1. Cs2UO4 in #139: hybrid DFT (HSE06) calculated band gap 3.6 eV
2. YbTlSSe in #160: PET-OMat-S (machine-learned potential) (remark: doubtful: it relaxed to a cell whose proportions differ from the given one's by over 8%; without LO-TO splitting) highest zone-center phonon 224 cm-1
3. Rb4Fe2S5 in P-1: DFT (PBE) formation energy -0.9 eV/atom
4. Al2I3Br3 in #8: rev-vdW-DF2 formation energy -0.9 eV/atom
5. Na4BiAlO6 in #5: DFT (r2SCAN) density 5.09 g/cm³, energy above competing phases 32 meV/atom, cohesive energy 4.19 eV/atom
6. Fr2NaYF6 in #225: hybrid DFT (HSE06) magnetic moment 0.0 μB/atom
7. Sr2Fe2O5 in #65, transition: Néel: r2SCAN+U fit to orders, mean field mean-field Néel temperature by the fit to orders 1180 K
8. CaPdH2 in #123: DFT (r2SCAN) density 5.14 g/cm³, energy above competing phases 13 meV/atom, cohesive energy 3.32 eV/atom, states at Fermi level 0.25 per eV per atom
9. cristobalite-like BPO4, under biaxial strain of +1.5% in the (001) plane: DFT (PBEsol) shear modulus (Hill average) 58.45 GPa, Young's modulus (Hill average) 128.5 GPa, elastic constant C11 144.5 GPa, elastic constant C12 -41.46 GPa, elastic constant C13 39.13 GPa
10. BaAl4 in I4/mmm, (100) surface: DFT (PBE) surface energy 0.8 J/m2
11. cubic TaC, under 10 GPa pressure: DFT (PBEsol) calculated band gap 0.0 eV
12. YC6 in #221: DFT-LDA lowest optical phonon at the zone centre (negative if imaginary) -800.7 cm⁻¹
13. cubic Ca2Sn in #225: DFT (r2SCAN) magnetic moment 0.0 μB/atom
14. CaSc2F8 in #12: DFT (r2SCAN) density 3.87 g/cm³, energy above competing phases 44 meV/atom, cohesive energy 5.77 eV/atom
15. InSnF7 in P21, (001) surface: r2SCAN+rVV10 surface semilocal ionisation energy 11.48 eV, surface semilocal electron affinity 7.34 eV
16. rock-salt LaP in #225: DFT (PBEsol) density of states within about 0.4 eV of the Fermi level 0.212 states/eV per atom, shear modulus (Hill average) 46.27 GPa, Young's modulus (Hill average) 115.9 GPa, elastic constant C11 181.1 GPa, elastic constant C12 26.71 GPa, elastic constant C44 32.41 GPa